r²SCAN+D3(BJ)-ATM predicts that C10H12As2O4 (space group P-1) has an E_f of -0.26 eV atom⁻¹.

r²SCAN predicts that Mg3ZnO4 (space group I4/mmm) has a net magnetic moment μ of 0.00 Bohr magnetons per atom.

r²SCAN with HSE06 band edges predicts that an O-site vacancy in WY₆O₁₂ (space group R3̄) (Wyckoff position 18f (0.03, 0.22, 0.4), at the chemical potential limit most favorable to the defect) (remark: further charges may be stable) has a defect formation energy of the +2 charge state for EF at the valence band edge of -4.68 eV and a defect formation energy of the +1 charge state for EF at the valence band edge of -1.20 eV.

r²SCAN gives YAu6In (space group C2/m) a L* (CIELAB colour) of 86, an a* value of 0.00, a CIELAB b* of 8 and a metric chroma C*ab of 8.

PBEsol+D3(BJ) gives CH4P2O (space group P-421m) (at 3 GPa) a hole effective mass mh* harmonically averaged over directions of 1.097 m0.

HSE06 with spin–orbit coupling predicts that Ag2HgSiSeS3 (space group Cm) has a σ/τ at zero doping and T = 900 K of 0.0018 ×10¹⁸ per Ω m s.

r²SCAN with HSE06 band edges predicts that Sn on GaSb(110) (remark: this method failed a lab check: a barrier's change between two contacts on one III–V crystal; this method failed a lab check: a barrier's change between two nitrides or other such compounds on Si or Ge) has an Ec − EF at the interface of 0.399 eV and an EF − Ev at the interface of 0.138 eV.

PBEsol+DMFT at 600 K with a fixed double counting, paramagnetic predicts that PdFeSb₄ (space group P2₁/c) (double counting: fixed, kelvin: 600) has a DMFT gap in the paramagnetic phase of 0.0 eV, a DMFT quasiparticle mass enhancement m*/mb of 2.50, a DMFT Sommerfeld coefficient per mole of formula units of 39.0 mJ/(mol K²), a maximum single-axis long-lived local moment of the paramagnetic phase from DMFT of 1.50 Bohr magnetons and a highest DMFT-calculated instantaneous local moment along the quantization axis of 2.10 Bohr magnetons.

r²SCAN gives AlTaNb (space group P6₃/mmc) a cell length a of 4.656 Å, a lattice constant c of 5.454 Å, a ρ of 9.757 g/cm³, an average nearest-neighbor distance ⟨dNN⟩ of 2.701 Å and an average distance from Al to its 11 nearest neighbors of 2.873 Å.

r²SCAN predicts that WTaNaKO₆ (space group P4bm) has a ρ of 7.14 g/cm³, an energy relative to the most stable decomposition products of 22 meV atom⁻¹, a crystal binding energy relative to isolated atoms of 6.08 eV atom⁻¹ and a N(EF) of 0.15 per eV per atom.

r²SCAN+rVV10 gives black phosphorus a 0 K compliance matrix element S11 of 5.67 1/TPa, a 0 K compliance matrix element S22 of 21.6 1/TPa, a 0 K compliance matrix element S33 of 20.2 1/TPa, a 0 K compliance matrix element S12 of -0.89 1/TPa, a 0 K compliance matrix element S13 of -4.00 1/TPa and a 0 K compliance matrix element S23 of 1.56 1/TPa.

DD-RSH-CAM gives RbCs₂AsF₆ (space group Fm3̄m) (uniaxial strain ∥ [110]: +1.6%) a theoretical minimum vertical band gap of 8.532 eV.

r²SCAN+rVV10 gives non-crystalline Te₆₆As₂₂Se₁₂ (remark: a learned potential made the glass; this method failed its lab check; its conductivities tend to be low) a κAF at 600 K of 0.139 W m⁻¹ K⁻¹.

r²SCAN+rVV10 with HSE06 band edges predicts that a SnSb₂Te₄/PtTe₂ heterobilayer has a CBM of SnSb₂Te₄ relative to PtTe₂ of -0.466 eV.

r²SCAN+U gives CsFeS₂O₈ (space group P3̄m1) a number of electrons in occupied 5p states per Cs atom of 6.0, a normalized first moment of the occupied Cs 5p projected density of states about the VBM of -5.34 eV, a number of electrons in occupied 3d states per Fe atom of 5.6, a normalized first moment of the occupied Fe 3d projected density of states about the VBM of -6.10 eV, a number of electrons in occupied 3p states per S atom of 1.2 and a normalized first moment of the occupied S 3p projected density of states about the VBM of -6.10 eV.

r²SCAN predicts that Sc₅Ge₃ (space group P6₃/mcm) has a theoretical energy band gap of 0.00 eV.

r²SCAN predicts that TiNbO4 (space group P21/c) has a net magnetic moment μ of 0.17 Bohr magnetons per atom.

r²SCAN+rVV10 predicts that Y5SnTe5 (space group C2/m) has a stiffness coefficient c11 of 99.5 GPa, a stiffness coefficient c12 of 14.2 GPa, a stiffness coefficient c13 of 31.5 GPa, a stiffness coefficient c22 of 143 GPa, a stiffness coefficient c23 of 15.0 GPa and a stiffness coefficient c33 of 104 GPa.

MACE-MPA-0 (machine-learned potential) predicts that AuPd (space group Imma) has an energy relative to the ordered R3̄m structure of -9.918 meV atom⁻¹.

r²SCAN+rVV10 gives non-crystalline ZnO-In₂O₃-SiO₂-SnO₂ (molar ratio 39.3:12.4:24.7:23.6) (remark: a learned potential made the glass) a mass density of 5.464 g/cm³, an elastic modulus of 96.940 GPa, a mean number of nearest neighbours around a cation of 4.928, an average distance between bonded atoms of 1.990 Å and a formation energy of -2.005 eV atom⁻¹.

r²SCAN predicts that LaCa₄Sr₂ (space group P3m1) has an atomic volume of 46.1 Å³ per atom.

SOGGA predicts that a (112̄0) slab of HgCdO₂ (space group R3̄m) (5.2 Å slab) has a surface electron affinity χ of 4.24 eV.

r²SCAN shifted to the HSE06 gap gives ZrGd₂O₅ (space group Cmcm) a refractive index na at 589 nm of 1.92, a refractive index along the b axis at 589 nm of 1.96 and a n (E ∥ c, λ = 589 nm) of 1.94.

r²SCAN+rVV10 predicts that K2HfMo3Se6S2 (space group P-6m2) has a theoretical energy band gap of 1.15 eV.

AM05 predicts that C₃₈H₄₀Cl₆N₆O₂S₂ (space group P1̄) (remark: doubtful) has an electron effective mass m* of 1.13 m0.

HSE gives MnCaK₂Cl₆ (space group R3̄) a largest sphere-integrated Mn moment magnitude of 4.50 Bohr magnetons.

r²SCAN predicts that chalcopyrite ZnGeP2 (space group I-42d) has an average linear thermal expansion coefficient at 300 K of 6.4 10⁻⁶/K, an average linear thermal expansion coefficient between 300 and 1000 K of 7.3 10⁻⁶/K, an αL (full QHA, 300 K) of 6.5 10⁻⁶/K, a mode-averaged Grüneisen parameter ⟨γ⟩ at T = 300 K of 0.87, a (∂P/∂T)_V at 300 K of 1.6 MPa/K and a zero-point volume expansion of 0.50 % of volume. Measurements on it find a linear thermal expansion coefficient of 5 10⁻⁶/K (tetragonal, single crystal, along c).

r²SCAN predicts that CuGeAsS (space group R3m) has a net magnetic moment μ of 0.00 Bohr magnetons per atom.

r²SCAN predicts that zinc sulfide (space group I4/m) has a static dielectric constant ε0 of 7.5. As measured, ZnS (zincblende, F-43m) has a static permittivity of 8.5.

r²SCAN+D3(BJ) gives BaTiF6 (space group R-3m) a lowest q = 0 optical phonon frequency ν_opt (minus sign if imaginary) of -44.66 cm^-1, a mean high-frequency relative permittivity of 2.545, an orientationally averaged refractive index in the long-wavelength limit of 1.595 and a refractive index difference ne − no of 0.042.

r²SCAN gives Sc4SiSeS2 (space group P2/m) an absorption cross section per particle volume (C_abs/V) for a small sphere immersed in water, 400 to 700 nm of 21 μm²/μm³ and an absorption cross section per particle volume (C_abs/V) for a small sphere immersed in water, 700 to 1350 nm of 14 μm²/μm³.

r²SCAN+rVV10 with HSE06 band edges predicts that a S-site vacancy in thallium bismuth sulfide (space group R3̄m) (remark: further charges may be stable) has a 0–0 transition energy for hole capture starting from charge state 0 of 0.44 eV, a lattice relaxation energy for hole capture by the 0 charge state of 0.45 eV, an average phonon energy ⟨ħω⟩ for hole trapping at a defect of charge 0 of 15 meV, a lower limit of the Huang-Rhys parameter for hole capture at q = 0 of 30.4 and a classical barrier for nonradiative hole capture in charge state 0 of 0.00 eV.